| compound | symmetry | theory | result |
|---|---|---|---|
| MoAu2O4 | Fd-3m, #227 | hybrid DFT (HSE06) | volume of the unit cell 849.9 Å³; number of formula units Z 8 |
| GaInY2Se6 | P-6m2, #187 | DFT (PBEsol) | volume of the unit cell 268.9 Å³; number of formula units Z 1; volume per atom 26.89 Å³ |